Computed values

| Compound | Symmetry | Method | Result |
|---|---|---|---|
| chalcopyrite BeSiAs₂ | - | DFT-PBEsol | conventional cell volume (16 atoms) 299.7 Å³; volume per atom 18.73 Å³ |
| Bi₃ZnBa | Pmn2₁, #31 | r2SCAN+rVV10 | conventional cell volume (Z = 2) 321.9 Å³; volume per atom 32.19 Å³ |
| C₃H₅AuClN | P2₁/m, #11 | PET-OMAD-S+D3(BJ) (machine-learned potential) | conventional cell volume (22 atoms) 250.8 Å³; volume per atom 11.40 Å³ |
| Ti₃Ba₄O₁₀ | Fmm2, #42 | DFT (r2SCAN) | conventional cell volume 952.7 Å³; number of atoms in the cell 68 |
| WVN2 | Pmma | PET-OMat-S (machine-learned potential) | conventional cell volume (8 atoms) 76.31 Å³; volume per atom 9.539 Å³ |
| SnInPd₆ | Fm3̄m, #225 | GAM | conventional cell volume (32 atoms) 542.5 Å³ |
| ordered MoReS₃.₅Te₀.₅ | Pm, #6 | r2SCAN+D3(BJ) | conventional cell volume 222.7 Å³; number of atoms in the cell 12 |
| Pd₃Pt | Cmmm, #65 | DFT-PBEsol | conventional cell volume 116.9 Å³; number of formula units Z 2; volume per atom 14.61 Å³ |